According to DFT-PBEsol, CoNiSi2 (space group Pmc21) has a unit cell volume of 92.74 Å³ and a number of formula units Z of 2.

At the HSE06+D3 level, C6H12Te2 (space group P-1, no. 2) shows a unit cell volume of 473.6 Å³, a number of atoms in the cell of 40 and a volume per atom of 11.84 Å³.

At the r²SCAN+D4 level, IrSeBr (space group P21/m) shows a volume of the conventional unit cell (6 atoms) of 137.6 Å³.

At the r²SCAN+rVV10 level, thallium zinc telluride (Tl2ZnTe2) (space group I-42d, no. 122) shows a volume of the unit cell of 637.8 Å³, a number of formula units Z of 4 and a volume per atom of 31.89 Å³.

According to r²SCAN+rVV10, Au1 I3 Te1 (space group C2/m, no. 12) has a unit cell volume of 764.8 Å³ and a number of atoms in the cell of 20.

According to DFT-PBEsol, AgCu2Sn2 intermetallic (space group P-6m2, no. 187) has a unit-cell volume of 94.90 Å³ and a number of atoms in the cell of 5.

According to DFT-HSE06, full-Heusler Ba2AuSb has a unit-cell volume (Z = 4) of 566.7 Å³.

At the r²SCAN+rVV10 level, HgHfSe2 (space group P-3m1) shows a unit-cell volume (8 atoms) of 210.8 Å³ and a volume per atom of 26.35 Å³.

At the DFT-PBEsol level, rock-salt AgCl (space group Fm-3m) shows a cell volume V of 161.9 Å³, a number of atoms in the cell of 8 and a volume per atom of 20.24 Å³.

According to GFN1-xTB (tight binding), SiC (space group P-6m2) has a cell volume of 19.55 Å³ and a number of atoms in the cell of 2.

At the r²SCAN+SOC level, Hg2ZnSSe2 (space group P3m1) shows a volume of the conventional unit cell of 309.9 Å³, a number of atoms in the cell of 12 and a volume per atom of 25.82 Å³.

At the SevenNet-0 (machine-learned potential) level, Ba1 Hf1 Nb1 O6 Sr1 (space group Pmmm, no. 47) shows a volume of the unit cell of 142.6 Å³, a number of atoms in the cell of 10 and a volume per atom of 14.26 Å³.

At the PET-OMAD-S (machine-learned potential) level, TaNb4Ru5 intermetallic (space group P4/m, no. 83) shows a volume of the conventional unit cell of 155.3 Å³, a number of formula units Z of 1 and a volume per atom of 15.53 Å³.

At the rVV10 level, Ga1 In3 S1 Se1 Te2 (space group Cm, no. 8) shows a unit cell volume of 518.3 Å³, a number of formula units Z of 2 and a volume per atom of 32.39 Å³.

According to DFT-r2SCAN, As1 Gd2 Li1 S2 (space group Immm, no. 71) has a unit-cell volume of 281.5 Å³ and a number of atoms in the cell of 12.

According to DFT (LDA), S1 Se1 Sn1 (space group P63mc, no. 186) has a cell volume (Z = 2) of 139.6 Å³ and a volume per atom of 23.27 Å³.